DFT results

| formula | space group | theory | result |
|---|---|---|---|
| HS2IO8 | P21/c | r2SCAN+rVV10 shifted to the HSE06 gap | long-wavelength index of refraction 1.79; optical permittivity ε_opt 3.22; index of refraction at 589 nm 1.83; optical anisotropy Δn in the long-wavelength limit 0.273; refractive-index anisotropy at 589 nm 0.308; Abbe number 28 |
| Rb2PdBrCl3 | Amm2 | r2SCAN+rVV10 shifted to the HSE06 gap | long-wavelength index of refraction 1.73; optical permittivity ε_opt 3.00; index of refraction at 589 nm 1.78; optical anisotropy Δn in the long-wavelength limit 0.216; refractive-index anisotropy at 589 nm 0.258; Abbe number 22 |
| potassium cyanate (KOCN) | R3m | r2SCAN shifted to the HSE06 gap | long-wavelength index of refraction 1.48; optical permittivity ε_opt 2.20; index of refraction at 589 nm 1.50; optical anisotropy Δn in the long-wavelength limit 0.329; refractive-index anisotropy at 589 nm 0.347; Abbe number 53 |
| Na4OIBr | I4mm | r2SCAN shifted to the HSE06 gap | long-wavelength index of refraction 1.73; optical permittivity ε_opt 2.99; index of refraction at 589 nm 1.77; optical anisotropy Δn in the long-wavelength limit 0.000; refractive-index anisotropy at 589 nm 0.000; Abbe number 24 |
| FeC4PH12Br4 | F-43m | r2SCAN+rVV10 shifted to the HSE06 gap | long-wavelength index of refraction 1.72; optical permittivity ε_opt 2.96; index of refraction at 589 nm 1.78; Abbe number 14; lowest photon energy with direct absorption coefficient α_dir ≥ 1 μm⁻¹ 3.32 eV; calculated energy difference ΔE (absorption onset minus band gap) 0.05 eV |
| C16H16O3 | P-1 | r2SCAN+rVV10 shifted to the HSE06 gap | long-wavelength index of refraction 1.74; optical permittivity ε_opt 3.01; index of refraction at 589 nm 1.78; optical anisotropy Δn in the long-wavelength limit 0.174; refractive-index anisotropy at 589 nm 0.200; Abbe number 26 |
| LiPb2InBr6 | R3 | r2SCAN+rVV10 shifted to the HSE06 gap | long-wavelength index of refraction 2.17; optical permittivity ε_opt 4.71; index of refraction at 589 nm 2.30; optical anisotropy Δn in the long-wavelength limit 0.008; refractive-index anisotropy at 589 nm 0.002; Abbe number 11 |
| P3Te2O12 | R-3 | r2SCAN shifted to the HSE06 gap | long-wavelength index of refraction 1.91; optical permittivity ε_opt 3.66; index of refraction at 589 nm 1.76; optical anisotropy Δn in the long-wavelength limit 0.023 |